First-principles data

* Chevrel-phase SmMo6Se8: DFT (r2SCAN) field gradient Vzz (Mo) -3.31 ×10²¹ V/m², field gradient's asymmetry (Mo) 0.77, quadrupole coupling size (Mo) 1.76 MHz, highest NQR line (Mo) 0.483 MHz
* YMgSb (I4/mmm): r2SCAN+rVV10 field gradient Vzz (Y) 0.16 ×10²¹ V/m², field gradient's asymmetry (Y) 0.00, field gradient Vzz (Mg) -0.88 ×10²¹ V/m², field gradient's asymmetry (Mg) 0.47, quadrupole coupling size (Mg) 4.23 MHz, highest NQR line (Mg) 1.22 MHz